First-principles data

According to r2SCAN+rVV10, RbInSb in #12 has a mean Bader effective charge QB of Rb of 0.74 e, a mean Bader effective charge QB of In of 0.22 e and a mean Bader effective charge QB of Sb of -0.96 e.

According to r2SCAN, NaSr3Mg8 in #160 has a mean Bader effective charge QB of Na of 0.75 e, a mean Bader effective charge QB of Sr of 1.19 e and a mean Bader effective charge QB of Mg of -0.54 e.

At the r2SCAN level, Y2ZnPtO6 in P21/c shows a mean Bader effective charge QB of Y of 2.25 e, a mean Bader effective charge QB of Zn of 1.37 e, a mean Bader effective charge QB of Pt of 1.51 e and a mean Bader effective charge QB of O of -1.23 e.

According to r2SCAN, TiGe in #63 has a mean Bader effective charge QB of Ti of 1.26 e and a mean Bader effective charge QB of Ge of -1.26 e.

According to r2SCAN+U, Mo2O2(PO4)(P2O7) in P-1 has a mean Bader effective charge QB of Mo of 2.85 e, a mean Bader effective charge QB of P of 3.91 e and a mean Bader effective charge QB of O of -1.34 e.

At the r2SCAN level, SrPt2SnSi in #129 shows a mean Bader effective charge QB of Sr of 1.43 e, a mean Bader effective charge QB of Pt of -1.37 e, a mean Bader effective charge QB of Sn of 0.38 e and a mean Bader effective charge QB of Si of 0.93 e.

At the r2SCAN level, BaMg3Ir in #221 shows a mean Bader effective charge QB of Ba of 1.09 e, a mean Bader effective charge QB of Mg of 1.24 e and a mean Bader effective charge QB of Ir of -4.82 e.

According to r2SCAN, Tc3Pd in P63/mmc has a mean Bader effective charge QB of Tc of 0.21 e and a mean Bader effective charge QB of Pd of -0.64 e.

According to r2SCAN+rVV10, ordered Ba0.25Sr0.25Ca0.5Se in #10 has a mean Bader effective charge QB of Ba of 1.40 e, a mean Bader effective charge QB of Sr of 1.51 e, a mean Bader effective charge QB of Ca of 1.51 e and a mean Bader effective charge QB of Se of -1.48 e.

At the r2SCAN level, HfRhGe2 in #55 shows a mean Bader effective charge QB of Hf of 1.55 e, a mean Bader effective charge QB of Rh of -0.75 e and a mean Bader effective charge QB of Ge of -0.40 e.

At the r2SCAN level, K2PdF5 in #123 shows a mean Bader effective charge QB of K of 0.92 e, a mean Bader effective charge QB of Pd of 1.55 e and a mean Bader effective charge QB of F of -0.68 e.

At the r2SCAN+rVV10 level, C12H12N6O2 in #14 shows a mean Bader effective charge QB of C of 0.58 e, a mean Bader effective charge QB of H of 0.09 e, a mean Bader effective charge QB of O of -0.80 e and a mean Bader effective charge QB of N of -1.06 e.

According to r2SCAN, ScPdPt in #63 has a mean Bader effective charge QB of Sc of 1.71 e, a mean Bader effective charge QB of Pd of -0.45 e and a mean Bader effective charge QB of Pt of -1.26 e.

According to r2SCAN+rVV10, K3Na3CdCl8 in R-3m has a mean Bader effective charge QB of K of 0.85 e, a mean Bader effective charge QB of Na of 0.88 e, a mean Bader effective charge QB of Cd of 1.21 e and a mean Bader effective charge QB of Cl of -0.80 e.

According to r2SCAN, Ca2Ir in #12 has a mean Bader effective charge QB of Ca of 1.23 e and a mean Bader effective charge QB of Ir of -2.46 e.

At the r2SCAN+U+rVV10 level, CrF3·3H2O in #160 shows a mean Bader effective charge QB of Cr of 2.03 e, a mean Bader effective charge QB of O of -1.26 e, a mean Bader effective charge QB of H of 0.67 e and a mean Bader effective charge QB of F of -0.75 e.

According to r2SCAN, ZrTiSb in P4/nmm has a mean Bader effective charge QB of Zr of 1.19 e, a mean Bader effective charge QB of Ti of 0.75 e and a mean Bader effective charge QB of Sb of -1.93 e.

At the r2SCAN level, SrNiHf2N4 in #63 shows a mean Bader effective charge QB of Sr of 1.48 e, a mean Bader effective charge QB of Ni of 0.74 e, a mean Bader effective charge QB of Hf of 2.36 e and a mean Bader effective charge QB of N of -1.73 e.

At the r2SCAN level, SrRh6Se8 in R-3 shows a mean Bader effective charge QB of Sr of 1.52 e, a mean Bader effective charge QB of Rh of 0.23 e and a mean Bader effective charge QB of Se of -0.36 e.

According to r2SCAN+rVV10, Sr2GeSbAs in P21/m has a mean Bader effective charge QB of Sr of 1.42 e, a mean Bader effective charge QB of Ge of -0.32 e, a mean Bader effective charge QB of Sb of -1.02 e and a mean Bader effective charge QB of As of -1.49 e.

At the r2SCAN level, Hf3PtCu2Zn3 in #189 shows a mean Bader effective charge QB of Hf of 1.64 e, a mean Bader effective charge QB of Pt of -1.56 e, a mean Bader effective charge QB of Cu of -1.37 e and a mean Bader effective charge QB of Zn of -0.21 e.

At the r2SCAN level, Rh4SiSb3 in #6 shows a mean Bader effective charge QB of Rh of -0.54 e, a mean Bader effective charge QB of Si of 0.67 e and a mean Bader effective charge QB of Sb of 0.50 e.

At the r2SCAN+rVV10 level, ordered ReTe0.5SeS0.5 in #2 shows a mean Bader effective charge QB of Re of 0.75 e, a mean Bader effective charge QB of Te of 0.01 e, a mean Bader effective charge QB of Se of -0.46 e and a mean Bader effective charge QB of S of -0.60 e.

According to r2SCAN+U, CoTi2O5 in C2/c has a mean Bader effective charge QB of Co of 1.45 e, a mean Bader effective charge QB of Ti of 2.37 e and a mean Bader effective charge QB of O of -1.24 e.